First-principles data

Mo₂Gd₂O₇ (No. 88) by r2SCAN+U with the gap of HSE06, with independent particles -> imaginary part of the film's refractive index at 365 nm 0.06, real part of the film's complex refractive index at 365 nm 2.40
beta-manganese dioxide (No. 136) by r2SCAN with the gap of HSE06, with independent particles -> imaginary part of the film's refractive index at 365 nm 0.83, real part of the film's complex refractive index at 365 nm 3.75